Simulation summary

Crystal	Functional	Remark	Vibrational contribution to the entropy at 300 K [k_B per atom]	Zero-point energy [meV/atom]
Co66B28C6 metallic glass (at.%)	DFT (r2SCAN)	a learned potential made the glass	2.62	58.2
amorphous As11Te50Se39	r2SCAN+rVV10	a learned potential made the glass	5.72	20.1
amorphous Sn61Ga32Zn7 oxide	r2SCAN+rVV10	a learned potential made the glass	2.33	69.2
a-(SiO2)0.473(Al2O3)0.183(HfO2)0.343	r2SCAN+rVV10	a learned potential made the glass	1.90	89.5
a-ZnO–SnO2 (60 mol% ZnO, 40 mol% SnO2)	r2SCAN+rVV10	a learned potential made the glass	2.62	62.6
a-(HfO2)0.773(La2O3)0.227	r2SCAN+rVV10	a learned potential made the glass	2.73	60.7
a-Zr0.37La0.36Hf0.27O1.108N0.475	r2SCAN+rVV10	a learned potential made the glass	2.69	60.8
W78Ti22 metallic glass (at.%)	DFT (r2SCAN)	a learned potential made the glass; some cells are partly ordered	4.32	28.7